Task: estimate the r2SCAN result for Cd2P3Cl (space group C2/c).
Answer: heat capacity Cv at 50 K 48.6 J/(mol K), heat capacity Cv at 100 K 84.0 J/(mol K), heat capacity Cv at 200 K 120.0 J/(mol K), heat capacity Cv at 298 K 133.8 J/(mol K), heat capacity Cv at 600 K 145.2 J/(mol K) and heat capacity Cv at 1000 K 148.2 J/(mol K)